C3H3O3N2Br (P21/m); r2SCAN+rVV10; elastic stiffness constant C<sub>11</sub>: 17.6 GPa; elastic stiffness constant C<sub>12</sub>: 4.5 GPa; elastic stiffness constant C<sub>13</sub>: 15.4 GPa; elastic stiffness constant C<sub>22</sub>: 22.4 GPa; elastic stiffness constant C<sub>23</sub>: 3.5 GPa; elastic stiffness constant C<sub>33</sub>: 51.5 GPa